According to r²SCAN+rVV10 with independent particles and HSE06's gap, at long wavelengths, Janus SnSeS has a Δn(ω→0) in the IPA of 0.118 and a long-wavelength refractive index (IPA) of 2.85. According to r²SCAN with independent particles and HSE06's gap, at long wavelengths, Al₂Ca₃N₄ (P2₁/c, No. 14) has a Δn(ω→0) in the IPA of 0.040 and a long-wavelength refractive index (IPA) of 2.20.